First-principles data

La5S8 (I-4)
functional: r²SCAN+rVV10
lanthanum 5d density of states at the Fermi energy per eV per lanthanum atom: 0.16
lanthanum 4f density of states at the Fermi energy per eV per lanthanum atom: 0.065
sulfur 3p density of states at the Fermi energy per eV per sulfur atom: 0.77

BaAl2ZrO6 (R32), at 12 GPa
functional: DFT-r2SCAN
orientationally averaged effective hole mass (harmonic average): 0.997 m₀